LiC (P6$_{3}$/mmc) by r2SCAN+D3(BJ) -> volume of the unit cell 44.24 Å³, number of atoms in the cell 4
LiThH$_{4}$ (P4/mmm) by r²SCAN -> volume of the conventional unit cell 70.92 Å³, number of formula units Z 1
TlI-type AgCl (Cmcm) by r²SCAN -> conventional cell volume 163.2 Å³, number of atoms in the cell 8
VMo$_{3}$ (Fm-3m) by optB86b-vdW -> conventional cell volume (16 atoms) 239.0 Å³
PdNiGe2 (Pmc21) by r²SCAN -> unit cell volume (8 atoms) 117.7 Å³
Ge5SiN8 (F-43m) by SevenNet-0 (machine-learned potential) -> volume of the unit cell 556.7 Å³, number of formula units Z 4
PbO$_{2}$ (plumbic oxide) (I4/m) by PET-MAD-S 1.6 (machine-learned potential) -> unit cell volume (Z = 8) 427.6 Å³
ScBiS$_{3}$ (P2$_{1}$/m) by r²SCAN -> volume of the unit cell 259.6 Å³, number of atoms in the cell 10, volume per atom 25.96 Å³
cubic germanium(II) selenide by r2SCAN+rVV10 -> volume of the conventional unit cell (Z = 4) 174.9 Å³
AlB$_{3}$P$_{4}$ (Pmm2) by GFN1-xTB (tight binding) -> cell volume V (16 atoms) 296.4 Å³, volume per atom 18.52 Å³
TiPdCdZn (Pmm2) by GGA-PBEsol -> unit cell volume (4 atoms) 63.94 Å³
KCuF$_{6}$ (R-3) by r²SCAN -> unit-cell volume (hexagonal axes, Z = 3) 321.4 Å³
Zr$_{3}$B$_{4}$Se (R-3m) by r²SCAN -> cell volume (hexagonal axes) 300.7 Å³, number of atoms in the cell 24
Sr$_{3}$TcN$_{3}$ (R-3) by r²SCAN -> volume of the conventional unit cell (hexagonal axes, 42 atoms) 799.3 Å³, volume per atom 19.03 Å³
MgCu2-type HfMo$_{2}$ by r2SCAN+D4 -> cell volume V (Z = 8) 428.2 Å³
Au$_{3}$Ag$_{2}$In$_{2}$Si$_{3}$ (Pm) by GGA-PBEsol -> cell volume V (10 atoms) 186.1 Å³
Tl$_{2}$HgSiSe$_{4}$ (I-42m) by HSE06 -> conventional cell volume (Z = 2) 449.0 Å³
YB2C4 (P3121) by r²SCAN -> volume of the conventional unit cell 230.6 Å³, number of atoms in the cell 21
Li2HgS2 (I4/mmm) by r2SCANh -> cell volume 264.5 Å³, number of atoms in the cell 10
Sc$_{2}$MgRh$_{5}$B$_{2}$ (P4/mbm) by r²SCAN -> unit cell volume (20 atoms) 268.0 Å³
ThIr$_{3}$B$_{2}$ (P6/mmm) by r²SCAN -> conventional cell volume (6 atoms) 83.64 Å³
YCu$_{2}$Si$_{2}$ (I4/mmm) by GGA-PBE -> volume of the unit cell (10 atoms) 158.3 Å³
HgCd$_{3}$ (P6$_{3}$/mmc) by r²SCAN -> unit cell volume 178.8 Å³, number of formula units Z 2
CoSbH$_{3}$ (Cmcm) by rev-vdW-DF2 -> unit-cell volume 215.2 Å³, number of atoms in the cell 20, volume per atom 10.76 Å³